First-principles data

Formula, Symmetry, Method, Remark, Result
NiCu2Al4, #139, MS1, -, unit cell volume 193.3 Å³; number of atoms in the cell 14
Mg2HgZn5S8, #156, PBEsol+D3(BJ), -, cell volume V 328.5 Å³; number of atoms in the cell 16
FeTaO2S2, P2/m, PET-OMat-S (machine-learned potential), -, unit cell volume (6 atoms) 91.79 Å³
GeSc2SeS3, Imm2, PET-OMAD-S (machine-learned potential), -, volume of the conventional unit cell (14 atoms) 288.6 Å³
Ga8Se5S3, #156, PET-OMat-S+D3(BJ) (machine-learned potential), -, unit cell volume 372.8 Å³; number of formula units Z 1
KLiHgAs, #160, LDA, -, "volume of the conventional unit cell (hexagonal axes, Z = 3) 297.6 Å³"
Zr4TiC4, I4/m, PBEsol, -, unit cell volume 244.9 Å³; number of atoms in the cell 18
Sr3CaBi2, #71, r²SCAN, -, unit cell volume (12 atoms) 455.8 Å³
FeSiN2, #33, r²SCAN, -, conventional cell volume (Z = 4) 165.4 Å³
TiCl3 (titanium(III) chloride), #155, PBE, -, unit cell volume (hexagonal axes) 577.0 Å³; number of atoms in the cell 24; volume per atom 24.04 Å³
GeBiSb3Se7, #156, rVV10, -, volume of the unit cell 333.2 Å³; number of atoms in the cell 12
Y4Bi3Sb, #65, r²SCAN, -, unit cell volume (16 atoms) 498.8 Å³
Ni2AgZn, #123, vdW-DF3-opt2, -, volume of the conventional unit cell 50.81 Å³; number of atoms in the cell 4
Ca5TaN5, #57, r²SCAN, -, volume of the unit cell (Z = 4) 714.6 Å³
SiGe2P4, #11, PET-OMAD-S (machine-learned potential), -, cell volume V (Z = 2) 310.3 Å³; volume per atom 22.17 Å³
In2Ga2P3Sb, #160, vdW-DF-C09, -, "volume of the unit cell (hexagonal axes, 24 atoms) 610.6 Å³"
Na3TmPb2Bi2, #69, PBE, -, volume of the unit cell (Z = 4) 908.5 Å³
In4P2AsSb, #115, r²SCAN, -, volume of the conventional unit cell (8 atoms) 229.0 Å³
CaPbTi2O6, #25, AM05+U, doubtful: it relaxed to a cell whose proportions differ from the given one's by over 8%, volume of the unit cell 122.2 Å³; number of formula units Z 1
Ti2S3Se, #156, PBE+D3(BJ), -, unit cell volume 114.3 Å³; number of formula units Z 1
BaIrRhC2, I-4m2, r²SCAN, -, unit cell volume 161.2 Å³; number of formula units Z 2
In5N3P2, #166, r2SCAN+SOC, -, cell volume (hexagonal axes) 469.6 Å³; number of atoms in the cell 30
TiMo3S5Te3, #156, LDA, -, volume of the conventional unit cell 234.1 Å³; number of atoms in the cell 12
LaMnSbO6, #149, PBEsol+U, -, unit cell volume (Z = 1) 118.5 Å³; volume per atom 13.16 Å³
Zr3MoC4, I4/mmm, r2SCAN+SOC, -, cell volume 196.2 Å³; number of atoms in the cell 16
CsKCa2Sb2, #99, r²SCAN, -, unit cell volume 249.8 Å³; number of atoms in the cell 6
wurtzite-stannite MgCu2SiS4, -, HSE06, -, conventional cell volume (16 atoms) 303.0 Å³
Cu2ScAlO4, #12, PET-OMat-S+D3(BJ) (machine-learned potential), -, unit cell volume 181.5 Å³; number of formula units Z 2; volume per atom 11.34 Å³
Na2Ti7V2O19, C2/m, PBE+U, -, cell volume 715.2 Å³; number of formula units Z 2
SrCaSiO4 (strontium calcium orthosilicate), #14, r²SCAN, -, volume of the conventional unit cell (Z = 4) 362.6 Å³
Si4C3Ge, Pm, PET-OMat-S (machine-learned potential), -, cell volume V (8 atoms) 101.7 Å³; volume per atom 12.71 Å³
K2LiAgBr2Cl2, #25, PBEsol, -, cell volume V (8 atoms) 218.5 Å³